Computed values

Compound & Space group & Method & Result \\
\hline
triclinic TcY$_7$Si$_8$O$_{28}$ & P1, triclinic & r²SCAN & unit-cell volume 559.7 Å³; number of atoms in the cell 44; volume per atom 12.72 Å³ \\
trigonal Al$_2$Ni$_3$ZnHf$_2$ & P3m1, trigonal & GGA-PBEsol & volume of the conventional unit cell 115.9 Å³; number of atoms in the cell 8 \\
InAsS4 & I-4 & r²SCAN & volume of the conventional unit cell (12 atoms) 317.5 Å³ \\
monoclinic ZrTe$_2$S & P2$_1$/m, monoclinic & r2SCAN+D4 & unit cell volume (8 atoms) 224.2 Å³ \\
TlFeO2 & P21 & r2SCAN+U & unit cell volume (Z = 6) 429.4 Å³ \\
HfWTe8 & P422 & RPBE & unit-cell volume 318.7 Å³; number of atoms in the cell 10 \\
orthorhombic Al$_5$Ni$_{15}$Ce$_4$ & Cmmm, orthorhombic & r²SCAN & unit cell volume 684.0 Å³; number of atoms in the cell 48 \\
orthorhombic IrAgNiCo & Pmm2, orthorhombic & GGA-PBEsol & unit cell volume (4 atoms) 52.61 Å³ \\